Fe7Al12 (space group P-1), Al and Fe on each other's sites, charge: 0 / r²SCAN / energy cost of swapping two nearby atoms: 0.31 eV
Sr4In2N (space group I41/amd), In and Sr on each other's sites, charge: 0 / r²SCAN / energy cost of swapping two nearby atoms: 2.50 eV
Hf2GaC (space group P63/mmc), Ga and Hf on each other's sites, charge: 0 / r²SCAN / energy cost of swapping two nearby atoms: 5.14 eV
Ca19In8N7 (space group Fm-3m, no. 225), calcium–indium anti-site defect pair, charge: 0 / r²SCAN / energy cost of swapping two nearby atoms: 2.92 eV
AgZnCr4Se8 (space group F-43m), Ag and Zn on each other's sites, charge: 0 / r²SCAN / energy cost of swapping two nearby atoms: -0.20 eV
BiInO2 (space group P63/mmc), Bi and In on each other's sites, charge: 0 / r²SCAN / energy cost of swapping two nearby atoms: 1.56 eV
B2C2Ca (space group I4/mcm, no. 140), boron–calcium anti-site defect pair, charge: 0 / r²SCAN (remark: ends as another defect, in which an exchanged atom lies far from the site that it was given) / energy cost of swapping two nearby atoms: 9.73 eV
MoNiP8 (space group P-31c, no. 163), molybdenum–nickel anti-site defect pair, charge: 0 / r²SCAN / energy cost of swapping two nearby atoms: 4.09 eV
Fe7Mo6 (space group R-3m, no. 166), iron–molybdenum anti-site defect pair, charge: 0 / r²SCAN / energy cost of swapping two nearby atoms: 0.68 eV
orthorhombic GeS, germanium–sulfur anti-site defect pair, charge: 0 / r2SCAN+rVV10 / energy cost of swapping two nearby atoms: 2.78 eV